rev-vdW-DF2 run on SnGeSe2 in P21/m, sheet, 2 layers finished: energy of cleavage = 0.44 J/m^2
MACE-MPA-0+D3(BJ) (machine-learned potential) run on Ga₂SeS in #160, 2D sheet, 2-layer slab finished: energy of cleavage = 0.33 J/m^2
MACE-MPA-0+D3(BJ) (machine-learned potential) run on zirconium tin sulfide ZrSnS₄ in #10, 2D sheet, 3-layer slab finished: energy of cleavage = 0.45 J/m^2
vdW-DF2 run on C in #69, 2D sheet, 2-layer slab finished: energy of cleavage = 0.42 J/m^2
MACE-MPA-0+D3(BJ) (machine-learned potential) run on scandium aluminum selenide ScAlSe₃ in #156, 2D sheet, number of layers: 1 finished: energy of cleavage = 0.51 J/m^2
optB88-vdW run on SnSb₂S₂Te₂ in #160, 2D sheet, number of layers: 1 finished: energy of cleavage = 0.40 J/m^2
SevenNet-l3i5+D3(BJ) (machine-learned potential) run on CdI2-type SnSe₂, 2D sheet, number of layers: 1 finished: energy of cleavage = 0.34 J/m^2
PET-OMat-S+D3(BJ) (machine-learned potential) run on indium gallium selenide InGaSe₂ in #164, 2D sheet, 2-layer slab finished: energy of cleavage = 0.29 J/m^2
LDA run on BiSbS3 in C2/m, sheet, 1 layer finished: energy of cleavage = 0.27 J/m^2
PBE+D3(BJ) run on niobium tin sulfide NbSnS₄ in #10, 2D sheet, 2-layer slab finished: energy of cleavage = 0.42 J/m^2
PBE+D3(BJ) run on bismuth vanadium carbide BiVC₂ in #156, 2D sheet, number of layers: 1 finished: energy of cleavage = 0.65 J/m^2
PBE+D3(BJ) run on shcherbinaite (V₂O₅), 2D sheet, 2-layer slab finished: energy of cleavage = 0.42 J/m^2
PBE+D3(BJ) run on AuBiAsCl in #160, 2D sheet, number of layers: 1 finished: energy of cleavage = 0.50 J/m^2
PBE+D3(BJ) run on NbS2 in R-3m, sheet, 3 layers finished: energy of cleavage = 0.55 J/m^2
LDA run on tungsten sulfide WS₂ in #194, 2D sheet, number of layers: 1 finished: energy of cleavage = 0.20 J/m^2
r2SCAN+D3(BJ) run on TiOBr in Pmmn, sheet, 1 layer finished: energy of cleavage = 0.27 J/m^2
PET-MAD-S 1.6+D3(BJ) (machine-learned potential) run on rhombohedral Sb2Se3 in R-3m, sheet, 2 layers finished: energy of cleavage = 0.37 J/m^2
rev-vdW-DF2 run on LuTlPI in #160, 2D sheet, number of layers: 1 finished: energy of cleavage = 0.24 J/m^2
PBE+D3(BJ) run on indium gallium sulfide InGaS₂ in #160, 2D sheet, 2-layer slab finished: energy of cleavage = 0.30 J/m^2
PET-MAD-S 1.6+D3(BJ) (machine-learned potential) run on 4H-SnS₂, 2D sheet, 2-layer slab finished: energy of cleavage = 0.31 J/m^2
r2SCAN+D3(BJ)-ATM run on 2H-TaS₂, 2D sheet, 2-layer slab finished: energy of cleavage = 0.33 J/m^2
r2SCAN+rVV10 run on GeSb₂Te₄ in #160, 2D sheet, number of layers: 1 finished: energy of cleavage = 0.33 J/m^2
PET-OMAD-S+D3(BJ) (machine-learned potential) run on beta-GaSe, 2D sheet, number of layers: 1 finished: energy of cleavage = 0.48 J/m^2
rVV10 run on SnGeBi₄Te₈ in #2, 2D sheet, 2-layer slab finished: energy of cleavage = 0.40 J/m^2
PBE+D3(BJ) run on GeP in #12, 2D sheet, number of layers: 1 finished: energy of cleavage = 0.51 J/m^2
PBE+D3(BJ) run on tungsten molybdenum sulfide WMoS₄ in #8, 2D sheet, 2-layer slab finished: energy of cleavage = 0.56 J/m^2
rVV10 run on TiS3 in P21/m, sheet, 3 layers finished: energy of cleavage = 0.43 J/m^2
PBE+D2 run on 1T-TiSe₂ in #164, 2D sheet, 3-layer slab finished: energy of cleavage = 0.33 J/m^2
PBE+D3(BJ) run on hafnium vanadium selenide HfVSe₄ in #10, 2D sheet, number of layers: 1 finished: energy of cleavage = 0.53 J/m^2
rev-vdW-DF2 run on MnGeCl₆ in #146, 2D sheet, number of layers: 1 finished: energy of cleavage = 0.20 J/m^2
PET-OMat-S+D3(BJ) (machine-learned potential) run on tungsten molybdenum selenide WMoSe₄ in #51, 2D sheet, 2-layer slab finished: energy of cleavage = 0.57 J/m^2
PBE+D3(BJ) run on Cu₂WS₂Se₂ in #35, 2D sheet, 2-layer slab finished: energy of cleavage = 0.42 J/m^2